First-principles data

crystal  space group  method  remark  result
In2Ag5Cl12  C2/m, monoclinic  r²SCAN+rVV10  -  lattice vibrational entropy at 50 K 146 J/(mol K); lattice vibrational entropy at 100 K 332 J/(mol K); lattice vibrational entropy at 200 K 602 J/(mol K); lattice vibrational entropy at 298 K 779 J/(mol K); lattice vibrational entropy at 600 K 1102 J/(mol K); lattice vibrational entropy at 1000 K 1341 J/(mol K)
CuGa2 with Pb on 3 of 14 Ga sites  -  r²SCAN  it fails the test of stability  excess volume relative to the pure elements -3.82 %; formation enthalpy ΔH_f 0.0283 eV/atom; E_hull (compound itself excluded from the hull) 0.101 eV/atom
TaTi7C8  Fm-3m, cubic  r²SCAN  -  equilibrium volume at 300 K 10.37 A^3/atom; crystal density (300 K) 6.13 g/cm^3; bulk modulus K_0 in the static approximation 272 GPa; bulk modulus of elasticity at 0 K 266 GPa; bulk modulus of elasticity at 300 K 263 GPa; heat capacity C_p at 300 K 282 J/(mol K)
AgCd3C4O12  C2, monoclinic  r²SCAN  -  energy above the ground-state hull 46 meV/atom; E_coh per atom 4.85 eV/atom; density of states at the Fermi energy 0.15 per eV per atom; bare Sommerfeld coefficient 7.2 mJ/(mol K²); calculated density 4.76 g/cm^3
La3Hf2N6  I4/mmm  r²SCAN  -  energy above the ground-state hull 81 meV/atom; E_coh per atom 6.44 eV/atom; density of states at the Fermi energy 0.24 per eV per atom; bare Sommerfeld coefficient 6.3 mJ/(mol K²); calculated density 8.09 g/cm^3; formation energy with SOC -1.605 eV/atom
NiHf2  I4/mcm, tetragonal  r²SCAN, quasi-harmonic to first order, at constant pressure, with the electrons' part, if any  -  r2SCAN-calculated heat capacity Cp at 300 K 75.6 J/(mol K)
Ga3Pd3Sc  R-3, rhombohedral  r²SCAN  -  energy above the ground-state hull 97 meV/atom; E_coh per atom 4.22 eV/atom; density of states at the Fermi energy 0.28 per eV per atom; bare Sommerfeld coefficient 4.55 mJ/(mol K²); calculated density 8.25 g/cm^3
Ho3NdS6  P21/m, monoclinic  r²SCAN  -  C_v(50 K) 66 J/(mol K); C_v(100 K) 145 J/(mol K); C_v(200 K) 212 J/(mol K); C_v(298 K) 231 J/(mol K); C_v(600 K) 245 J/(mol K); C_v(1000 K) 248 J/(mol K)
SrPtSi2  R-3m  r²SCAN  -  energy above the ground-state hull 58 meV/atom; E_coh per atom 4.99 eV/atom; density of states at the Fermi energy 0.27 per eV per atom; bare Sommerfeld coefficient 2.52 mJ/(mol K²); calculated density 6.80 g/cm^3; formation energy with SOC -0.778 eV/atom
La6IrPt3  P21/c  r²SCAN  -  energy above the ground-state hull 31 meV/atom; E_coh per atom 5.74 eV/atom; density of states at the Fermi energy 0.82 per eV per atom; bare Sommerfeld coefficient 19.3 mJ/(mol K²); calculated density 8.89 g/cm^3; formation energy with SOC -0.931 eV/atom
a-La2O3-Al2O3-BaO (26.4 mol% Al2O3 and 18.2 mol% BaO, balance La2O3)  -  r²SCAN+rVV10  a learned potential made the glass  phonon entropy at 300 K 2.86 k_B per atom; ZPVE 59.5 meV/atom
Al5CoMg  P4/mmm, tetragonal  r²SCAN  -  energy above the ground-state hull 56 meV/atom; E_coh per atom 3.66 eV/atom; density of states at the Fermi energy 0.35 per eV per atom; bare Sommerfeld coefficient 5.81 mJ/(mol K²); calculated density 3.25 g/cm^3